Computed values

With PET-OMat-S (machine-learned potential), we obtain for Hg3Zn [Fm-3m] a unit cell volume of 421.6 Å³ and a number of atoms in the cell of 16. With rev-vdW-DF2, we obtain for In4Se3S [P3m1] a unit cell volume (16 atoms) of 465.7 Å³. With hybrid DFT (HSE06), we obtain for V4Rh [I4/m] a unit cell volume of 129.6 Å³ and a number of atoms in the cell of 10. Calculations on SnMoS4 [P-6m2] with optB88-vdW yield a unit cell volume of 124.5 Å³ and a number of formula units Z of 1. Calculations on Ba2SnS4 [P2_1/m] with r²SCAN+rVV10 yield a unit cell volume of 410.1 Å³ and a number of atoms in the cell of 14. With DFT (PBE), we obtain for Li3Ca4Zn5 [P-6m2] a unit cell volume (12 atoms) of 264.5 Å³ and a volume per atom of 22.04 Å³. Calculations on Bi2Ge2Sb2Se3 [P-3m1] with r²SCAN+D4 yield a unit cell volume of 265.5 Å³ and a number of atoms in the cell of 9. Calculations on SnP2O7 [P63/m] with DFT (r2SCAN) yield a unit cell volume of 276.8 Å³ and a number of atoms in the cell of 20. Calculations on TaAu2 [P63/mmc] with optPBE-vdW yield a unit cell volume (Z = 2) of 108.8 Å³. Calculations on SrBe2N2 [I4/mcm] with hybrid DFT (HSE06) yield a unit cell volume of 235.6 Å³, a number of atoms in the cell of 20 and a volume per atom of 11.78 Å³. Calculations on Rb2Au2SeTe [Amm2] with r²SCAN+D3(BJ)-ATM+SOC yield a unit cell volume of 415.0 Å³ and a number of formula units Z of 2. With DFT (PBEsol), we obtain for PtCuTe2 [P4/mmm] a unit cell volume of 82.25 Å³, a number of atoms in the cell of 4 and a volume per atom of 20.56 Å³. With r²SCAN+rVV10, we obtain for SrYCuSe3 [P2_1/m] a unit cell volume (12 atoms) of 300.4 Å³. Calculations on SnV6O12 [R-3] with DFT (r2SCAN) yield a unit cell volume (hexagonal axes) of 569.4 Å³, a number of atoms in the cell of 57 and a volume per atom of 9.990 Å³. Calculations on LaOs2GeSi [I4mm] with DFT (r2SCAN) yield a unit cell volume (10 atoms) of 184.0 Å³ and a volume per atom of 18.40 Å³. Calculations on shandite Rh3Sn2S2 [R-3m] with DFT (PBEsol) yield a unit cell volume (hexagonal axes, Z = 3) of 364.2 Å³.